Calculations on La₃AcCu₂O₈ in P4mm, #99 with r2SCAN+U yield a closest Cu–O contact distance of 2.01 angstrom, a closest La–O contact distance of 2.38 angstrom and a closest Ac–O contact distance of 2.44 angstrom.

Calculations on Cd4Sn2STe5 in P3m1 with DFT-PBEsol yield an E_f of -0.31 eV atom⁻¹.

Calculations on Sr2Ir3AgGa4 in P-4m2 with DFT (r2SCAN) yield a modulus of rigidity of 28.1 GPa, an E-modulus of 77.6 GPa, a Poisson's ratio ν of 0.38, a density ρ of 9.68 g/cm^3, a bulk modulus B of 108 GPa and an A_U of 0.85.

Calculations on a-Ge₀.₁₅Te₀.₇₅Se₀.₁ with r2SCAN with HSE06's shift (remark: a learned potential made the glass) yield a refractive index at 1550 nm of 4.386.

With hybrid DFT (HSE06), we obtain for a pair made of a substitutional C impurity at the O site and a substitutional C impurity at the O site in bixbyite In₂O₃ (remark: C_O–C_O(+6) may not be converged; the host may rearrange around C_O(+4); a level of C_O–C_O may be missing) a pairing energy (positive if bound) for C_{O}•• + C_{O}•••• -> (C_{O}-C_{O})•••••• of -0.44 eV.

With r2SCAN+rVV10, we obtain for Hf₂NbTe₂ in I4/mmm, #139 an interband imaginary permittivity ε″ at 3 eV of 12 and an interband imaginary permittivity ε″ at 5 eV of 10.

Calculations on ScSn₃ in Cmcm, #63 with DFT (r2SCAN) yield a bulk modulus B of 65 GPa.

With DFT (r2SCAN), we obtain for CaCePt₂As₂ in P3̄m1, #164 a net magnetic moment μ of 0.13 μB/atom.

With DFT (r2SCAN), we obtain for FeGa in R3̄m, #166 a modulus of rigidity of 52.6 GPa, an E-modulus of 139 GPa, a Poisson's ratio ν of 0.32, a density ρ of 7.85 g/cm^3, a bulk modulus B of 129 GPa and an A_U of 0.61.

Calculations on ordered Sn₀.₆₂₅Ge₀.₃₇₅Br₂ in Cm, #8 with r2SCAN+rVV10 yield an E_f of -0.69 eV atom⁻¹.

With DFT-PBEsol, we obtain for Sn3Ge5 in R3m an E_f of 0.08 eV atom⁻¹.

With DFT (r2SCAN), we obtain for LaEu₂Rh in Cmcm, #63 a ħω_p of 1.30 eV, a root-mean-square Fermi velocity of 2.01 ×10⁵ m/s, a bulk resistivity × electron mean free path of 63.2 ×10⁻¹⁶ Ω m², a smallest principal plasma frequency of 1.16 eV, a maximum plasma frequency of 1.48 eV and an electrical resistivity times electron mean free path (ρ·λ) for transport along the best axis of 49.4 ×10⁻¹⁶ Ω m².

Calculations on ordered Mg₇Hf₀.₅Zr₀.₅ in Pm, #6 with DFT (r2SCAN) yield a mean Bader effective charge Q_B of Mg of 0.57 e, a mean Bader effective charge Q_B of Hf of -4.85 e and a mean Bader effective charge Q_B of Zr of -2.16 e.

Calculations on ZrSeS in P3m1, #156 (on the r2SCAN+rVV10 structure) with G0W0 from r2SCAN, plus r2SCAN's shift by spin-orbit coupling yield a calculated direct gap E_g^dir of 2.14 eV.

With r2SCAN+rVV10, we obtain for rhombohedral NaYS₂ (101̄1) on orthorhombic YCuS₂ (001), coincidence cell 2 a work of separation of 0.496 J/m^2, a shortest interatomic distance across the interface of 2.25 angstrom and an interface dipole barrier of -0.707 eV.

Calculations on Zr₁₁VO₂₄ in Pmm2, #25 with r2SCAN+U and HSE06 (remark: signs depend on the cell's orientation) yield a piezoelectric modulus d15 of 113 pC/N, a piezoelectric modulus d24 of 58.6 pC/N, a piezoelectric modulus d31 of 2.0 pC/N, a piezoelectric modulus d32 of -1.1 pC/N and a piezoelectric modulus d33 of 0.3 pC/N.

With DFT (r2SCAN), we obtain for Li₃Mg(CO₃)(PO₄) in P2₁, #4 an EFG tensor eigenvalue V_zz for Mg of -1.41 ×10²¹ V/m², a quadrupole asymmetry parameter for magnesium of 0.75, a Mg NQCC (absolute value) of 6.80 MHz, a highest Mg NQR frequency of 1.87 MHz, an EFG tensor eigenvalue V_zz for C of 2.97 ×10²¹ V/m² and a quadrupole asymmetry parameter for carbon of 0.09.

With r2SCAN+U, we obtain for Mn₅OF₁₁ in P1, #1 an E_f of -2.71 eV atom⁻¹.

With BSE on r2SCAN, we obtain for chalcopyrite MgSiP2 in I-42d a linear dichroism at the P 1s absorption edge of 0.07 Mb and an energy of the first P K-edge peak below the conduction band minimum (BSE) of -0.4 eV.

In experiments on unstrained GeO2 (rutile, P42/mnm), the band gap is 4.68 eV. Calculations on beta-cristobalite-type GeO₂ in I4̄2d, #122 (+3% biaxial strain in the (001) plane) with hybrid DFT (HSE06) yield a calculated lowest direct bandgap of 5.925 eV.

With r2SCAN+rVV10, we obtain for Tl₂Zr₂SnSe₆ in C2/m, #12 a mean Bader effective charge Q_B of Tl of 0.60 e, a mean Bader effective charge Q_B of Zr of 2.03 e, a mean Bader effective charge Q_B of Sn of 0.99 e and a mean Bader effective charge Q_B of Se of -1.04 e.

With DFT (r2SCAN), we obtain for Hf₆CrBi₂ in P6̄2m, #189 a stiffness coefficient c11 of 178 GPa, a stiffness coefficient c12 of 97.4 GPa, a stiffness coefficient c13 of 74.5 GPa, a stiffness coefficient c33 of 131 GPa and a stiffness coefficient c44 of 75.1 GPa.

Calculations on C₁₅H₁₆ClCuN₃O₂ in P1̄, #2 with r2SCAN+rVV10 yield a N 2p orbital occupancy per atom of 3.4, a centre of gravity of the occupied N 2p states with respect to the top of the valence band of -4.93 eV, a H 1s orbital occupancy per atom of 0.6, a centre of gravity of the occupied H 1s states with respect to the top of the valence band of -5.79 eV, a Cu 3d orbital occupancy per atom of 9.3 and a centre of gravity of the occupied Cu 3d states with respect to the top of the valence band of -2.18 eV.

Calculations on Se on the As site in InAsSe₃ in Cmc2₁, #36 with r2SCAN+rVV10 with HSE06 band edges (remark: further charges may be stable) yield a zero-phonon line for hole capture in charge state -1 of 0.62 eV, a relaxation energy for hole capture in charge state -1 of 0.26 eV, a mean phonon energy E_ph for capture of a hole by the -1 charge state of 15 meV, a lower bound on the Huang–Rhys factor S for hole capture in charge state -1 of 17.3, a classical barrier for nonradiative hole capture in charge state -1 of 0.12 eV and a photoluminescence peak energy for radiative recombination of a valence-band hole with the defect in charge state -1 of 0.36 eV.

Calculations on 4H-SiC covered by a-Ge₀.₇B₀.₃O₁.₁₃N₀.₄₈ with DFT (r2SCAN) (remark: a learned potential made the glass) yield an insulator density of 3.543 g/cm^3 and an electronic contribution to the insulator's dielectric constant of 2.986.

With DFT (r2SCAN), we obtain for the (103) face of Ba₂Mn₂OSe₂F₂ in I4/mmm, #139 (Se-terminated, with F beneath, from the bulk band edges) a surface ionization potential (IP) of 3.71 eV.

Calculations on AgSbSe in Pnma, #62 with r2SCAN+rVV10 shifted to the HSE06 gap yield a calculated absorption onset energy minus bandgap of 0.16 eV, a direct absorption edge (α = 10 μm⁻¹) of 1.19 eV, a direct-transition absorption coefficient α(589 nm) of 21 per μm and a limiting efficiency of a 0.5-micrometre-thick solar cell based on the direct absorption spectrum of 17.8 %.

With r2SCAN+rVV10, we obtain for BaIn₂P₂ in P6₃/mmc, #194 a net magnetic moment μ of 0.00 μB/atom.

Calculations on the (100) face of CuRuO₄ in Cmmm, #65 (sites: 1) with RPA, on RPBE's structures yield a RPA adsorption energy of H of -2.01 eV.

With the study of doping limits (r2SCAN, against HSE06's band edges), we obtain for ZnAlAsS in Pmn2₁, #31 a p-type pinning level E_pin − E_VBM of 0.32 eV, an E_C − E_F at the n-type doping limit of 0.80 eV and a larger of the n-type and p-type doping limits of 0.80 eV.

With DFT (r2SCAN), we obtain for AlBAsSb in R3m, #160 (remark: metallic, and in good metals electrons carry most of the heat; the lattice part leaves out scattering by electrons, so may be too high) a wavenumber of the lowest-lying optical phonon at the Brillouin zone centre (negative if imaginary) of 67.92 cm^-1, an orientation-averaged phonon thermal conductivity at room temperature of 13.15 W m⁻¹ K⁻¹, a lattice thermal conductivity perpendicular to the c axis at room temperature of 12.78 W m⁻¹ K⁻¹, a lattice thermal conductivity κ_L along c at room temperature of 13.91 W m⁻¹ K⁻¹ and a directionally averaged lattice thermal conductivity at room temperature without isotope scattering of 13.33 W m⁻¹ K⁻¹.

Calculations on a substitutional Li impurity at the Hg site in ordered Mg₀.₇₅Hg₀.₂₅O in Cmmm, #65 with r2SCAN with HSE06 band edges (remark: further charges may be stable; Its formation energy is below zero at every Fermi level, so either the crystal takes up this defect in bulk, or a competing phase that would limit it isn't listed) yield a no. of unpaired e⁻ (charge 0) of 1 and a no. of unpaired e⁻ (charge -1) of 0.00.